Calculated properties

Calculations on osmium trioxide difluoride (space group P21/c, monoclinic) with r²SCAN+rVV10 shifted to the HSE06 gap yield a refractive index at long wavelengths of 2.17, an electronic permittivity of 4.73, a refractive index at 589 nm of 2.28, a birefringence at long wavelengths of 0.393, a birefringence at 589 nm of 0.468 and a Abbe number of 15.